Al2ZnGeN4 in I-42m
functional: r²SCAN
mean Zn on-site force constant: 177 N/m
mean Al on-site force constant: 341 N/m
mean Ge on-site force constant: 461 N/m
mean N on-site force constant: 332 N/m

CdAg2SiTeS3 in Cm
functional: r²SCAN
mean Ag on-site force constant: 45 N/m
mean Cd on-site force constant: 76 N/m
mean Si on-site force constant: 250 N/m
mean Te on-site force constant: 122 N/m
mean S on-site force constant: 141 N/m

AlGaBaS4 in P4/nbm
functional: r²SCAN+rVV10
mean Ba on-site force constant: 68 N/m
mean Ga on-site force constant: 189 N/m
mean Al on-site force constant: 222 N/m
mean S on-site force constant: 138 N/m

NiNbB in Cmcm
functional: r²SCAN
mean Nb on-site force constant: 283 N/m
mean Ni on-site force constant: 117 N/m
mean B on-site force constant: 242 N/m

SnFeBi2O6 in P2_1/c
functional: r²SCAN+U
mean Bi on-site force constant: 179 N/m
mean Fe on-site force constant: 129 N/m
mean Sn on-site force constant: 390 N/m
mean O on-site force constant: 146 N/m

NASICON-type MnTi4P6O24
functional: r²SCAN+U
mean Mn on-site force constant: 98 N/m
mean Ti on-site force constant: 404 N/m
mean P on-site force constant: 985 N/m
mean O on-site force constant: 353 N/m

MoNd2O6 in I4_1/acd
functional: r²SCAN
mean Nd on-site force constant: 216 N/m
mean Mo on-site force constant: 874 N/m
mean O on-site force constant: 217 N/m

ilmenite-type TiSnO3 in R-3
functional: r²SCAN+rVV10
mean Ti on-site force constant: 332 N/m
mean Sn on-site force constant: 168 N/m
mean O on-site force constant: 198 N/m

AuAgF4 in I4/mcm
functional: r²SCAN
mean Ag on-site force constant: 56 N/m
mean Au on-site force constant: 531 N/m
mean F on-site force constant: 127 N/m

LaAuO3 in P21/m
functional: r²SCAN
mean La on-site force constant: 183 N/m
mean Au on-site force constant: 458 N/m
mean O on-site force constant: 185 N/m

orthorhombic TiGd2O5
functional: r²SCAN
mean Gd on-site force constant: 208 N/m
mean Ti on-site force constant: 377 N/m
mean O on-site force constant: 178 N/m

CoMo4Zr9 in P6_3/mmc
functional: r²SCAN
mean Zr on-site force constant: 123 N/m
mean Mo on-site force constant: 165 N/m
mean Co on-site force constant: 94 N/m

SnCdCu2Te3S in Cm
functional: r²SCAN+rVV10
mean Cu on-site force constant: 63 N/m
mean Cd on-site force constant: 79 N/m
mean Sn on-site force constant: 154 N/m
mean Te on-site force constant: 118 N/m
mean S on-site force constant: 129 N/m

ordered Ba0.5Sr0.25Ca0.25S in P2/m
functional: r²SCAN+rVV10
mean Ba on-site force constant: 84 N/m
mean Sr on-site force constant: 87 N/m
mean Ca on-site force constant: 64 N/m
mean S on-site force constant: 73 N/m

ScSbTe3 in Pnma
functional: r²SCAN+rVV10
mean Sc on-site force constant: 101 N/m
mean Sb on-site force constant: 86 N/m
mean Te on-site force constant: 86 N/m

orthorhombic CaGeO3 perovskite
functional: r²SCAN
mean Ca on-site force constant: 143 N/m
mean Ge on-site force constant: 389 N/m
mean O on-site force constant: 215 N/m

ordered Cs0.5K0.5YbP in P4mm
functional: r²SCAN+rVV10
mean Cs on-site force constant: 28 N/m
mean K on-site force constant: 16 N/m
mean Yb on-site force constant: 92 N/m
mean P on-site force constant: 78 N/m

LT-Mo2ZrO8
functional: r²SCAN
mean Zr on-site force constant: 321 N/m
mean Mo on-site force constant: 953 N/m
mean O on-site force constant: 260 N/m

Pt5MgAs in P4/mmm
functional: r²SCAN
mean Mg on-site force constant: 98 N/m
mean Pt on-site force constant: 169 N/m
mean As on-site force constant: 171 N/m

Ba2TaWO6 in Fm-3m
functional: r²SCAN+U
mean Ba on-site force constant: 105 N/m
mean Ta on-site force constant: 490 N/m
mean W on-site force constant: 393 N/m
mean O on-site force constant: 189 N/m

Li2CaSiO4 in I-42m
functional: r²SCAN
mean Li on-site force constant: 88 N/m
mean Ca on-site force constant: 126 N/m
mean Si on-site force constant: 734 N/m
mean O on-site force constant: 271 N/m

rhombohedral CsGeBr3 in R3m
functional: r²SCAN+rVV10
mean Cs on-site force constant: 13 N/m
mean Ge on-site force constant: 90 N/m
mean Br on-site force constant: 42 N/m

marcasite-type RuN2
functional: r²SCAN
mean Ru on-site force constant: 318 N/m
mean N on-site force constant: 330 N/m

Ba6Te5S in C2/m
functional: r²SCAN+rVV10
mean Ba on-site force constant: 60 N/m
mean Te on-site force constant: 59 N/m
mean S on-site force constant: 42 N/m

ordered GeSe0.5S0.5 in Pmc2_1
functional: r²SCAN+rVV10
mean Ge on-site force constant: 96 N/m
mean Se on-site force constant: 108 N/m
mean S on-site force constant: 105 N/m

Ru2CuO6 in P4_2/mnm
functional: r²SCAN
mean Cu on-site force constant: 190 N/m
mean Ru on-site force constant: 475 N/m
mean O on-site force constant: 210 N/m

Co6MgP4 in P-6m2
functional: r²SCAN
mean Mg on-site force constant: 86 N/m
mean Co on-site force constant: 204 N/m
mean P on-site force constant: 236 N/m

CoTi4P6O24 in R-3
functional: r²SCAN+U
mean Co on-site force constant: 120 N/m
mean Ti on-site force constant: 406 N/m
mean P on-site force constant: 984 N/m
mean O on-site force constant: 355 N/m

γ-Rh2SrAs2
functional: r²SCAN
mean Sr on-site force constant: 51 N/m
mean Rh on-site force constant: 172 N/m
mean As on-site force constant: 142 N/m